| crystal | space group | method | result |
|---|---|---|---|
| Pb5STe4 | I4/mmm, tetragonal | PBEsol | volume of the unit cell 639.7 Å³; number of formula units Z 2 |
| Rb4Y3HfS8 | R-3m, rhombohedral | r²SCAN+rVV10 | conventional cell volume (hexagonal axes, 48 atoms) 1241 Å³; volume per atom 25.85 Å³ |